We ran r2SCAN meta-GGA on a neutral In vacancy in RbAg2In3 (space group Cmcm) (In-rich) and found that its defect formation energy is 1.09 eV.